Calculated properties

| crystal | symmetry | case | functional | remark | energy of cleavage [J/m2] |
|---|---|---|---|---|---|
| HfZr2SnSe8 | C2/m | sheet, 1 layer | PBE+D3(BJ) | - | 0.40 |
| ordered WS₁.₅Te₀.₅ | Pmc2₁, #26 | free-standing 2D crystal, 2-layer | CHGNet 0.3.0+D3(BJ) (machine-learned potential) | - | 0.55 |
| MoSSe | Cm, #8 | free-standing 2D crystal, 2-layer | PBE+D3(BJ) | - | 0.56 |
| skippenite (Bi₂Se₂Te) | - | free-standing 2D crystal, 2-layer | PET-OMat-S+D3(BJ) (machine-learned potential) | - | 0.35 |
| BiSbSeTe₂ | R3m, #160 | free-standing 2D crystal, 2-layer | SevenNet-l3i5+D3(BJ) (machine-learned potential) | - | 0.42 |
| PbHgTe2 | R3m | sheet, 3 layers | PBE+D3(BJ) | - | 0.37 |
| BN | P-6m2, #187 | free-standing 2D crystal, 2-layer | DFT-LDA | - | 0.16 |
| MoS₂Se₂W | Cm, #8 | free-standing 2D crystal, 1L | PET-OMat-S+D3(BJ) (machine-learned potential) | - | 0.51 |
| SSeSn | C2/m, #12 | free-standing 2D crystal, 2-layer | DFT-LDA | - | 0.21 |
| SSeW | Imm2, #44 | free-standing 2D crystal, 1L | PBE+D3(BJ) | - | 0.56 |
| IIn₂Sb | P6₃mc, #186 | free-standing 2D crystal, 1L | r2SCAN+D3(BJ) | - | 0.21 |
| GeSb₂Te₄ | R3m, #160 | free-standing 2D crystal, 1L | rev-vdW-DF2 | doubtful | 0.35 |
| HfSe₆TiZr | R3, #146 | free-standing 2D crystal, 2-layer | rev-vdW-DF2 | - | 0.36 |
| 4H-CdI₂ | - | free-standing 2D crystal, 1L | r2SCAN+D3(BJ) | - | 0.19 |
| Bi₃SbTe₆ | Cm, #8 | free-standing 2D crystal, 3-layer | PET-OMAD-S+D3(BJ) (machine-learned potential) | - | 0.74 |
| 3R-MoS₂ | - | free-standing 2D crystal, 4-layer | PBE+D3(BJ) | - | 0.55 |
| Br₆PbTi | R3, #146 | free-standing 2D crystal, 2-layer | PBE+D3(BJ) | - | 0.21 |
| ordered WS₀.₅Se₁.₅ | Pmc2₁, #26 | free-standing 2D crystal, 1L | PET-OMat-S+D3(BJ) (machine-learned potential) | - | 0.55 |
| HfSe₆TaZr | Cm, #8 | free-standing 2D crystal, 2-layer | PBE+D3(BJ) | - | 0.53 |
| Hf3S4Se2 | Cm | sheet, 2 layers | MACE-MPA-0+D3(BJ) (machine-learned potential) | - | 0.42 |
| O₂PbZn | P4mm, #99 | free-standing 2D crystal, 4-layer | r2SCAN+rVV10 | - | 0.50 |
| IrTaTe₄ | Pmn2₁, #31 | free-standing 2D crystal, 1L | PBE+D3(BJ) | - | 0.60 |
| BrPV | P3m1, #156 | free-standing 2D crystal, 1L | PBE+D3(BJ) | - | 0.55 |
| orthorhombic GeS | Pnma | sheet, 3 layers | rev-vdW-DF2 | - | 0.53 |
| Sb₂SnTe₄ | R-3m, #166 | free-standing 2D crystal, 1L | rev-vdW-DF2 | - | 0.35 |
| Cl₆NaNb | P2₁/c, #14 | free-standing 2D crystal, 2-layer | r2SCAN+D3(BJ) | - | 0.23 |
| Mo₃S₅Se | Cm, #8 | free-standing 2D crystal, 2-layer | PET-OMat-S+D3(BJ) (machine-learned potential) | - | 0.52 |
| S₂Se₂SnTi | Pm, #6 | free-standing 2D crystal, 4-layer | DFT-LDA | doubtful: it includes the strain energy of another functional's geometry | 0.25 |
| ReS₄W | Cm, #8 | free-standing 2D crystal, 1L | optB88-vdW | - | 0.49 |
| HfSTe | P3m1, #156 | free-standing 2D crystal, 3-layer | PBE+D3(BJ) | - | 0.45 |
| GeSb2S2Te2 | R3m | sheet, 1 layer | rev-vdW-DF2 | - | 0.37 |
| Cl₃Sc | R-3, #148 | free-standing 2D crystal, 2-layer | r2SCAN+D3(BJ) | - | 0.19 |